DFT results

According to r²SCAN, tetragonal Hf2CuSb3 (space group P-4m2, No. 115) has a unit-cell volume of 130.3 Å³, a number of atoms in the cell of 6 and a volume per atom of 21.71 Å³.

According to bond-order (force field), CdZn2Te3 (space group P3m1) has a unit-cell volume of 176.8 Å³ and a number of atoms in the cell of 6.

According to HSE06, tetragonal Y3CuZn2 (space group P4/mmm, No. 123) has a unit-cell volume (Z = 1) of 135.1 Å³ and a volume per atom of 22.52 Å³.

At the r²SCAN level, hexagonal BaPt2Zn3 (space group P6/mmm, No. 191) shows a unit-cell volume (Z = 1) of 117.3 Å³.

According to r²SCAN+rVV10, monoclinic RbAgHfTe3 (space group P2_1/m, No. 11) has a unit-cell volume of 381.2 Å³ and a number of formula units Z of 2.

According to LDA, Mg2ZrS2O2 (space group Cm) has a unit-cell volume of 240.6 Å³ and a number of formula units Z of 2.

At the Stillinger-Weber (force field) level, rhombohedral Hg4CdSeTe4 (space group R3m, No. 160) shows a unit-cell volume (hexagonal axes, 30 atoms) of 977.7 Å³ and a volume per atom of 32.59 Å³.

According to r²SCAN, orthorhombic Sr3ScInSb4 (space group P2_12_12_1, No. 19) has a unit-cell volume (Z = 4) of 1237 Å³.

At the r²SCAN level, hexagonal radium oxide (space group P6_3/mmc, No. 194) shows a unit-cell volume of 109.7 Å³ and a number of formula units Z of 2.

According to PET-OMat-S (machine-learned potential), LaNiAgSi2 (space group P4/nmm) has a unit-cell volume (Z = 2) of 178.8 Å³ and a volume per atom of 17.88 Å³.

According to r²SCAN+rVV10, CH7N3O4S (space group P21/c) has a unit-cell volume (Z = 4) of 555.5 Å³ and a volume per atom of 8.680 Å³.

At the optB86b-vdW level, hexagonal tungsten sulfoselenide (space group P-6m2, No. 187) shows a unit-cell volume (6 atoms) of 115.7 Å³.

According to PBEsol, NbRhAl2 (space group P4/mmm) has a unit-cell volume (4 atoms) of 58.94 Å³.

At the r²SCAN level, Lu3AlO6 (space group R-3) shows a unit-cell volume (hexagonal axes, 60 atoms) of 741.6 Å³ and a volume per atom of 12.36 Å³.

At the PBEsol level, cubic KSrRhH6 (space group F-43m, No. 216) shows a unit-cell volume of 450.3 Å³, a number of atoms in the cell of 36 and a volume per atom of 12.51 Å³.

According to r²SCAN, trigonal potassium bismuthate (space group P-31c, No. 163) has a unit-cell volume (20 atoms) of 343.8 Å³.